## C12H12CdO6 in No. 20
r2SCAN+rVV10 results
B/G: 3.02
longitudinal wave speed cL: 3.51 km s⁻¹
speed of sound (transverse waves): 1.68 km s⁻¹
average sound speed v_avg: 1.89 km s⁻¹
Debye temp.: 266 K
amorphous limit of the lattice thermal conductivity: 0.85 W/(m·K)

## La4N2Te3 in C2/m
r2SCAN+rVV10 results
B/G: 1.94
longitudinal wave speed cL: 3.61 km s⁻¹
speed of sound (transverse waves): 1.99 km s⁻¹
average sound speed v_avg: 2.22 km s⁻¹
Debye temp.: 216 K
amorphous limit of the lattice thermal conductivity: 0.45 W/(m·K)

## Y4PdAl12 in No. 229
r2SCAN results
remark: metallic, and in good metals electrons carry most of the heat
B/G: 1.31
longitudinal wave speed cL: 6.59 km s⁻¹
speed of sound (transverse waves): 4.06 km s⁻¹
average sound speed v_avg: 4.48 km s⁻¹
Debye temp.: 501 K
amorphous limit of the lattice thermal conductivity: 1.2 W/(m·K)

## TiMoIr6 in No. 123
r2SCAN results
remark: metallic, and in good metals electrons carry most of the heat
B/G: 1.50
longitudinal wave speed cL: 5.87 km s⁻¹
speed of sound (transverse waves): 3.49 km s⁻¹
average sound speed v_avg: 3.87 km s⁻¹
Debye temp.: 474 K
amorphous limit of the lattice thermal conductivity: 1.2 W/(m·K)